crystal & space group & system & functional & computed Eg [eV] & expt. \\
\hline
Cu2Ta4O11 & C2 & - & r2SCAN+U & 2.1 & - \\
CaAgBi & P6_3mc & - & r2SCANh & 0.4 & - \\
Sr2LuUO6 & Fm-3m & - & r2SCAN+U & 2.9 & - \\
fluorite-type SrCl2 & Fm-3m & -1.6% uniaxial strain along [110] & rev-vdW-DF2 & 5.0 & unstrained SrCl2 (Fm-3m): band gap 7.5 eV \\
Zn3SbI2Cl & Pm & - & HSE & 1.6 & - \\
Na3Cr2NpSe6 & C2/m & - & HSE & 1.2 & - \\
SrGdCoO4 & I4mm & - & r2SCAN+U & 2.1 & - \\
ordered HgTe0.5Se0.5 & Pmn2_1 & - & HSE12s+SOC & 0.6 & - \\
CsCdAuS2 & Cmme & - & r²SCAN & 2.6 & CsCdAuS2 (orthorhombic): band gap 3.06 eV \\
BiSbV2O8 & I-4 & - & HSE & 2.8 & - \\
ordered Cd0.25Hg0.25Zn0.5S & I-42m & on the lattice of MgHgZn2S4 & HSE & 2.1 & - \\
BeHgMg2S4 & R3m & - & sX-LDA & 1.9 & - \\